Calculated properties

## Na2Fe2OTe2 in I4/mmm, tetragonal
HSE results
remark: another spin order may be lower
magnetic moment: 8.00 μB/formula unit

## HfAuIn intermetallic in F-43m, cubic
GGA-PBEsol results
magnetic moment: 0.00 μB/formula unit

## ScAlGe (scandium aluminum germanide) in Cmcm, orthorhombic
r²SCAN results
magnetic moment: 0.00 μB/formula unit

## MnB2 in P6/mmm
DFT-LDA results
magnetic moment: 0.00 μB/formula unit

## TlYI4 in P-62m
r²SCAN results
magnetic moment: 0.00 μB/formula unit

## Cu2Co3Ni3 intermetallic in P4mm, tetragonal
LAK results
remark: another spin order may be lower
magnetic moment: 7.48 μB/formula unit

## Ba3Cd2O3Se2 in R3m, rhombohedral
r²SCAN+rVV10 results
magnetic moment: 0.00 μB/formula unit

## Sr3Ca5Mn8O24 (strontium calcium manganese oxide) in Pm, monoclinic
r²SCAN results
magnetic moment: 0.00 μB/formula unit

## Hf2ZnSb3 (hafnium zinc antimonide) in P-4m2, tetragonal
r²SCAN results
magnetic moment: 0.00 μB/formula unit

## Ti3Pd4Zn4 in Immm
r²SCAN results
magnetic moment: 0.00 μB/formula unit

## AlSeCl7 in R3m, rhombohedral
r²SCAN+rVV10 results
magnetic moment: 0.00 μB/formula unit

## La2Co14B (lanthanum cobalt boride) in P4_2/mnm, tetragonal
r²SCAN results
magnetic moment: 22.3 μB/formula unit

## Pt3HfS8 (platinum hafnium sulfide) in P-3m1, trigonal
r²SCAN+rVV10 results
magnetic moment: 0.00 μB/formula unit

## HfSeS in P-3m1, trigonal
r²SCAN results
magnetic moment: 0.00 μB/formula unit

## ThCr2Si2-type RbCo2Se2
r²SCAN results
magnetic moment: 0.00 μB/formula unit

## Ga2NbO5 (gallium niobium oxide) in Pca2_1, orthorhombic
r²SCAN results
magnetic moment: 0.00 μB/formula unit